Calculated properties

compound; space group; case; method; electronic specific heat coefficient [mJ/(mol K²)]
WTi₂IrO₈; Cmm2, orthorhombic; under 10 GPa; PBEsol+DMFT; 7.18
V₂B; I4/mcm, tetragonal; -; PBEsol+DMFT; 5.367
Ta2W2Ti; I4mm; -; PBEsol+DMFT; 17.110
Mn₇Co; I4/mmm, tetragonal; -; PBEsol+DMFT; 53.344